Crystal, Symmetry, Theory, Result
TiAlAs2, #156, r2SCAN+rVV10, unit-cell volume (4 atoms) 81.56 Å³
Cu2SnS3 (dicopper tin trisulfide), #44, DFT-HSE06, volume of the conventional unit cell 244.2 Å³; number of formula units Z 2
Cs2CuHgCl6, P42/mnm, r2SCAN+rVV10, unit-cell volume (20 atoms) 557.6 Å³
NaNCO, #160, WC, volume of the conventional unit cell (hexagonal axes) 174.7 Å³; number of formula units Z 3
InW3Re3S8, R3, r2SCAN+rVV10, "unit cell volume (hexagonal axes, Z = 3) 843.3 Å³"
YCo2NiGa4, #166, DFT-HSE06, "unit cell volume (hexagonal axes, 24 atoms) 356.7 Å³; volume per atom 14.86 Å³"
Hf4Cd4InB6, #156, DFT-r2SCAN, unit cell volume (15 atoms) 218.4 Å³
ZrNi2Cd3, #191, DFT-r2SCAN, cell volume 107.1 Å³; number of atoms in the cell 6; volume per atom 17.85 Å³
Ni3AgSn2Bi, #8, PET-OMat-S (machine-learned potential), unit cell volume (Z = 2) 256.6 Å³
Sr2AlNbO6 (strontium aluminum niobate), #225, DFT-r2SCAN, conventional cell volume (Z = 4) 472.4 Å³
β-barium orthotitanate, -, r2SCAN+rVV10, volume of the conventional unit cell (Z = 4) 489.4 Å³
MgCoAsCl, #156, DFT-PBEsol, unit-cell volume (4 atoms) 81.45 Å³; volume per atom 20.36 Å³